According to r2SCAN+rVV10, AuRbCl₃ [P2₁/c] has a net magnetic moment of 0.00 μB/formula unit.
According to r2SCAN, Ga₂Zn₄La₃ [C2/m] has a total magnetic moment per formula unit of 1.13 μB.
At the PBE level, CoFe₅Te₆ [P-3m1] (remark: another spin order may be lower) shows a magnetic moment per formula unit of 10.39 μB.
According to HSE06, InNi₅ [Cmmm] (remark: doubtful: it relaxed to a cell whose proportions differ from the given one's by over 8%) has a net magnetic moment of 3.55 μB/formula unit.
At the r2SCAN level, Ta₂Dy₂Pb₃CaO₁₂ [Pc] (remark: 4f moments left out) shows a net moment of 0.00 μB/formula unit.
According to PBEsol, Ti₄H₇F [P-43m] (remark: another spin order may be lower) has a net moment of 1.70 μB per formula unit.
According to r2SCAN, Ac2CuO4 [I4/mmm] has a net magnetic moment per formula unit of 0.00 μB.
According to optB88-vdW, NiCrPd₂O₄ [P2/m] (remark: another spin order may be lower) has a net magnetic moment of 3.84 μB/formula unit.
According to r2SCAN, La3CuO5 [R3m] has a net magnetic moment per formula unit of 0.00 μB.
At the r2SCAN+rVV10 level, Pd6S [P-31c] shows a total magnetic moment per formula unit of 0.00 μB.
According to r2SCAN+rVV10, Mg₂Zn₃Br₆O₈H₈ [P-1] has a net moment per formula unit of 0.00 μB.
At the r2SCAN level, FeO₂H₂F [C222₁] shows a total spin moment per formula unit of 0.00 μB.
At the r2SCAN+U+rVV10 level, Co₂Sr₃O₅Cl₂ [I4/mmm] shows a total magnetic moment of 4.00 μB per formula unit.
At the HSE06 level, PdNi₂Pt₆Co₃ [P-1] (remark: another spin order may be lower) shows a magnetic moment of 10.38 μB/formula unit.
At the r2SCAN+U level, VCa₂BaF₈ [P2/m] shows a net magnetic moment of 3.0 μB per formula unit.
At the HSEsol level, cesium silver bismuth bromide (Cs₂AgBiBr₆) [Cmcm] shows a net magnetic moment per formula unit of 0.00 μB.
According to PBEsol, NaLiReI6 [P312] (remark: not the ground state) has a total spin moment of 3.00 μB/formula unit.
According to r2SCAN, HfMgGdLaO₆ [P2₁] has a magnetic moment of 0.00 μB/formula unit.
At the r2SCAN+rVV10 level, Bi₂DyCsSe₅ [Pnma] (remark: 4f moments left out) shows a net magnetic moment of 0.00 μB per formula unit.
At the r2SCAN+rVV10 level, Sn₄In₂NiEr₂ [Cmmm] (remark: 4f moments left out) shows a total spin moment of 0.00 μB/formula unit.
According to r2SCAN+U, LiMnO₅As [P-1] has a net magnetic moment of 0.00 μB per formula unit.
At the rMS-RPBEl level, Mn₂BaPAs [I4mm] (remark: other calculations of this phase find no net moment) shows a magnetic moment of 3.58 μB/formula unit.
At the r2SCAN level, Cd₉Y₂Ce [Immm] (remark: another spin order may be lower) shows a total magnetic moment per formula unit of 1.12 μB.
At the r2SCAN+rVV10 level, antimony trioxide (Sb₂O₃) [Cc] shows a net moment per formula unit of 0.00 μB.
At the r2SCAN level, Bi2O2(TeO3) [Cm] shows a total magnetic moment of 0.00 μB/formula unit.
According to HSE06, Sb₆O₈Se [R-3] has a net magnetic moment of 0.00 μB per formula unit.
According to SCAN, Fe₄TiMg [F-43m] (remark: doubtful) has a total spin moment per formula unit of 7.62 μB.
According to r2SCAN, BaGe₂P₂ [P4₂mc] has a total magnetic moment of 0.00 μB per formula unit.
At the r2SCAN+U+rVV10 level, cesium chromium triiodide (CsCrI₃) [Pbcn] shows a total spin moment of 0.00 μB/formula unit.
According to r2SCAN, Rb2MgCoF6 [P4/mmm] has a total magnetic moment of 0.00 μB/formula unit.
According to PBE, Re2MnB2 [P4/mbm] has a magnetic moment of 0.00 μB/formula unit.
According to r2SCANh, wurtz-stannite CdAg₂SiS₄ has a net moment per formula unit of 0.00 μB.